DFT results

With PET-OMat-S+D3(BJ) (machine-learned potential), we obtain for chalcopyrite GaCuSe2 (space group #122) a lowest zone-center optical phonon frequency (negative if imaginary) of 54.51 cm-1.

Calculations on YMn3Ga9 (space group C2/m) (+3% uniaxial strain along [001]) with DFT-HSE06 yield a calculated bandgap of 0.00 eV.